Computed values

## NbS$_{6}$TiV (Cm, no. 8), uniaxially strained by -2.25% along [010], zero transverse strain
PBEsol+DMFT results
maximum long-time d-shell magnetic moment in the paramagnetic phase: 0.691 μB
largest instantaneous d-electron local moment: 1.858 μB
quasiparticle mass enhancement: 1.405

## manganese diantimonide (Pa$\bar{3}$, no. 205)
PBEsol+DMFT results
maximum long-time d-shell magnetic moment in the paramagnetic phase: 3.156 μB
largest instantaneous d-electron local moment: 3.354 μB

## MnTe$_{4}$Zr (P$\bar{3}$m1, no. 164), same cell size and shape as TiMnTe$_{4}$
PBEsol+DMFT results
maximum long-time d-shell magnetic moment in the paramagnetic phase: 3.066 μB
largest instantaneous d-electron local moment: 3.304 μB

## ZrTiSi (I4/mmm), (001) surface, 14.7 Å film
PBEsol+DMFT results
maximum long-time d-shell magnetic moment in the paramagnetic phase: 0.323 μB
largest instantaneous d-electron local moment: 1.653 μB
quasiparticle mass enhancement: 1.207

## B20 manganese monosilicide, +0.5% biaxial strain parallel to (110)
PBEsol+DMFT results
maximum long-time d-shell magnetic moment in the paramagnetic phase: 0.670 μB
largest instantaneous d-electron local moment: 1.964 μB
quasiparticle mass enhancement: 1.817

## InMnPtTi (F$\bar{4}$3m, no. 216)
PBEsol+DMFT results
maximum long-time d-shell magnetic moment in the paramagnetic phase: 3.293 μB
largest instantaneous d-electron local moment: 3.467 μB

## Mo$_{2}$S$_{7}$SeW$_{2}$ (P3m1, no. 156), -1.5% biaxial strain parallel to (0001)
PBEsol+DMFT results
maximum long-time d-shell magnetic moment in the paramagnetic phase: 0.050 μB
largest instantaneous d-electron local moment: 1.731 μB

## high-temperature Ge$_{3}$Ru$_{2}$
PBEsol+DMFT results
maximum long-time d-shell magnetic moment in the paramagnetic phase: 0.047 μB
largest instantaneous d-electron local moment: 1.460 μB